Compound & Symmetry & System & Functional & Remark & Result \\
\hline
monoclinic Cd$_{2}$Hg$_{3}$Te$_{7}$Zn$_{2}$ & Cm & Bi$_{\mathrm{Te}}$ (site 3 of 7), 1 of 21 replaced & LDA & doubtful: it includes the strain energy of another functional's geometry & substitution energy 1.4 eV \\
triclinic Al$_{13}$Ga$_{8}$Li$_{8}$Mg$_{2}$N$_{31}$SiSr$_{8}$ & P1 & - & HSE06 & - & theoretical band gap with spin-orbit coupling 3.25 eV \\
monoclinic Ca$_{3}$Na$_{2}$O$_{10}$Si$_{3}$ & C2/c & - & r²SCAN & - & highest polar longitudinal frequency 1061 cm-1 \\
triclinic Al$_{2}$Au$_{8}$Mn & P$\bar{1}$ & - & r²SCAN & - & sizes of spin moments (with spin-orbit coupling, Mn) 4.36 μB; net spin moment (with spin-orbit coupling) 4.65 μB per formula unit \\
cubic CoGa$_{12}$Y$_{4}$ & Im$\bar{3}$m & - & r²SCAN & - & colour CIELAB (L*) 82; colour CIELAB (a*) 1; colour CIELAB (b*) -2; colour CIELAB (C*) 3 \\
monoclinic AgCl$_{4}$Y & P2/m & - & r²SCAN+rVV10 & - & field gradient Vzz (Ag) 6.26 ×10²¹ V/m²; field gradient's asymmetry (Ag) 0.20; field gradient Vzz (Y) -5.06 ×10²¹ V/m²; field gradient's asymmetry (Y) 0.92 \\
trigonal C$_{2}$Ge$_{2}$TiW$_{3}$ & P3m1 & fixed Nb$_{3}$TiC$_{2}$Ge$_{2}$ cell & PBEsol & - & theoretical band gap 0.0 eV \\
cubic AgLa$_{2}$Zn$_{6}$ & Fm$\bar{3}$m & - & r²SCAN & - & mean Bader charge (La) 1.35 e; mean Bader charge (Ag) -0.59 e; mean Bader charge (Zn) -0.35 e \\
rhombohedral Hf$_{3}$N$_{2}$ & R3m & - & r²SCAN & - & electrons per atom (filled shells, Hf 5d) 2.6; band centre from the Fermi level (filled shells, Hf 5d) -2.90 eV; electrons per atom (filled shells, N 2p) 4.1; band centre from the Fermi level (filled shells, N 2p) -5.32 eV \\
RhSbP & P21/c & Sb vacancy & r²SCAN with HSE06 band edges & further charges may be stable & zero phonon line (hole capture at charge -1) 0.54 eV; relaxation energy (hole capture at charge -1) 0.06 eV; emission peak if radiative (hole capture at charge -1) 0.48 eV; emission width at 300 K (hole capture at charge -1) 0.13 eV \\
KNaMn2Cl6 & C2/c & - & r²SCAN+U+rVV10 & - & electron density of states mass 0.60 m_e; effective density of conduction states at 300 K 1.2e+19 per cm³; distance to the next conduction band of its spin 0.27 eV; hole mass 18 m_e; hole density of states mass 12 m_e; effective density of valence states at 300 K 1e+21 per cm³ \\
triclinic BaGa$_{2}$La$_{2}$O$_{8}$Pb & P$\bar{1}$ & - & HSE06 & - & theoretical band gap 4.8 eV \\